DFT results

When FrRb₂NbTe₄ (space group I4̄2m) is calculated with r²SCAN, the formation energy is -0.98 eV per atom.
We ran r2SCAN+rVV10 on Pd5Te3 (space group R3) and found that its net magnetic moment is 0.00 μB per atom.
We ran a hydrogen-like model (on r2SCAN+rVV10's band mass) on interstitial copper in Cd₃Se₂S (space group Cc) (remark: a hydrogen-like estimate) and found that its defect's deepest level, from the nearer band edge is 0.02 eV.
We ran r2SCAN+rVV10 on RaP2 (space group P21/c) and found that its electrons per atom (filled shells, P 3p) is 4.0 and its band centre from the valence band top (filled shells, P 3p) is -3.29 eV.
When KMn₄IrAs₂ (space group P4/mmm) is calculated with r²SCAN, the bulk modulus is 40 GPa.
We ran G₀W₀@r2SCAN, before the exciton on Nowotny–Juza LiZnP and found that its calculated band gap by G0W0, before the exciton is 2.06 eV.
When ordered Hg₀.₂Cd₀.₈O (space group C2/m) is calculated with r2SCAN + SOC (remark: The undoped crystal's own electrons and holes change the coefficient by 10 μV/K or more up to 10²¹ per cm³ at 300 K, up to 10²¹ at 600 K and up to 10²¹ at 900 K, and the second set's often at heavier doping and lower temperature too. Those values hang on the overlap, and on giving electrons and holes the same relaxation time. r2SCAN can close a real gap), the undoped Seebeck coefficient (best conducting, 300 K) is 45 μV/K, the undoped Seebeck coefficient (best conducting, 600 K) is 37 μV/K, the undoped Seebeck coefficient (best conducting, 900 K) is 23 μV/K, the undoped Seebeck coefficient (second, 300 K) is 32 μV/K, the undoped Seebeck coefficient (second, 600 K) is 29 μV/K and the undoped Seebeck coefficient (second, 900 K) is 18 μV/K.
We ran r2SCAN+rVV10 on monoclinic Sc₂Si₂O₇(010)/cubic Mg₂Sn(111) and found that its work of separation is 1.50 J/m², its shortest distance across is 1.96 Å and its interface dipole is -1.02 eV.
We ran HSE06 on CuMgGe₂O₆ (space group C2/c) and found that its sizes of the largest moments within atomic spheres (Cu) is 0.77 μB.
When Ca₂P₂S₆ (space group P2₁/c) is calculated with r²SCAN, the calculated band gap is 3.52 eV.
We ran HSE06 on CaBi₂Se₄ (space group R3̄m) and found that its calculated least direct gap is 1.81 eV, its density is 6.04 g/cm³ and its energy above competing phases is 16 meV/atom.
We ran r2SCAN+rVV10 on C₁₆H₁₈CdN₁₂O₂S₂ (space group P1̄) and found that its electron mass (at 18° from b) is 11 m_e, its electron mass (at 25° from a) is 15 m_e and its electron mass (at 4° from [111]) is 26 m_e.
When LaYB₁₂ (space group P4/mmm) is calculated with r²SCAN, the colour CIELAB (L*) is 48, the colour CIELAB (a*) is -10, the colour CIELAB (b*) is -17 and the colour CIELAB (C*) is 20.
When Pmn21 Cu2ZnSiS4(010) on Pbam PbZrO3(011) is calculated with r2SCAN+rVV10 with HSE06 band edges, the valence offset (film less substrate) is 1.29 eV and the conduction offset (film less substrate) is 0.456 eV.
We ran r²SCAN on HfTi2C2 (space group R-3m) and found that its reflectance (450 nm) is 42 %, its reflectance (550 nm) is 43 %, its reflectance (633 nm) is 44 % and its reflectance (650 nm) is 44 %.
When BaTe₃O₈ (space group C2/c) is calculated with r2SCAN + SOC, the r2SCAN gap with the coupling is 3.21 eV.